TaTiPt10 (C2/m, #12) was studied in r2SCAN meta-GGA, where its cell volume V (Z = 2) equals 369.6 Å³.

Within DFT-LDA, rock-salt NaCl (Fm-3m) is found to have a unit-cell volume of 163.0 Å³ and a number of formula units Z of 4.

Hf3Ru2 (P63/m, #176) was studied in r2SCAN meta-GGA, where its unit-cell volume equals 195.9 Å³ and its number of formula units Z equals 2.

Within r2SCAN+rVV10, Cs3La3HfS8 (R-3m, #166) is found to have a conventional cell volume (hexagonal axes) of 1465 Å³ and a number of formula units Z of 3.

Within r2SCAN-L, KRbLi2Cd2O4 (Cm, #8) is found to have a unit cell volume of 302.0 Å³, a number of atoms in the cell of 20 and a volume per atom of 15.10 Å³.

Sn3Sb2Te3 (Pmn21) was studied in r2SCAN+rVV10, where its unit cell volume (Z = 2) equals 512.8 Å³ and its volume per atom equals 32.05 Å³.

WIr2Cu (I4/mmm) was studied in DFT-LDA, where its unit-cell volume (8 atoms) equals 108.6 Å³.

Gd2Pr3Ni2 (C2/c, #15) was studied in PBE+U, where its volume of the conventional unit cell equals 775.9 Å³ and its number of atoms in the cell equals 28.

BaPbZrNbO6 (Pmm2) was studied in SevenNet-l3i5 (machine-learned potential), where its unit-cell volume (Z = 1) equals 147.3 Å³ and its volume per atom equals 14.73 Å³.

Within DFT (PBEsol), Sr6Pt2Au (P-31m) is found to have a unit-cell volume (9 atoms) of 336.8 Å³.

Within DFT (PBEsol), La2Ni2I (Ama2, #40) is found to have a cell volume V (Z = 4) of 499.8 Å³.

Within PET-OMAD-S (machine-learned potential), TiTaSiGe (Pmm2, #25) is found to have a conventional cell volume (8 atoms) of 124.7 Å³.

Within DFT (PBEsol), LiRuBi2O6 (R3, #146) (remark: not the ground state) is found to have a cell volume (hexagonal axes, 30 atoms) of 369.6 Å³.

Within r2SCAN-L, Be4Se3O (Amm2, #38) is found to have a volume of the conventional unit cell (Z = 2) of 238.7 Å³.

Pd2BiTe (Pbcm, #57) was studied in r2SCAN meta-GGA, where its unit cell volume equals 354.7 Å³ and its number of formula units Z equals 4.

Within DFT (PBEsol), GeSi2O6 (C222) is found to have a volume of the conventional unit cell (Z = 2) of 267.6 Å³ and a volume per atom of 14.86 Å³.

Within vdW-DF-cx, V6RhNi (Pm-3, #200) is found to have a cell volume V (8 atoms) of 102.9 Å³.

K4LiCuAsSb (Cm) was studied in DFT (PBEsol), where its cell volume (16 atoms) equals 490.4 Å³ and its volume per atom equals 30.65 Å³.

InAl2NSb2 (Cm) was studied in DFT-LDA, where its volume of the unit cell (Z = 2) equals 260.5 Å³.

Within DFT-LDA, InGaPSb (P3m1, #156) is found to have a cell volume of 105.5 Å³ and a number of formula units Z of 1.

Sr2(CN2)Cl2 (C2/m, #12) was studied in r2SCAN meta-GGA, where its volume of the unit cell equals 296.8 Å³ and its number of atoms in the cell equals 14.

AlW3 (Fm-3m, #225) was studied in DFT (PBEsol), where its unit cell volume equals 245.3 Å³ and its number of formula units Z equals 4.

γ-GeTe was studied in rev-vdW-DF2, where its volume of the conventional unit cell (Z = 4) equals 216.2 Å³ and its volume per atom equals 27.03 Å³.

Within r2SCAN meta-GGA, RhAsP (P21/c) is found to have a cell volume V of 195.4 Å³ and a number of atoms in the cell of 12.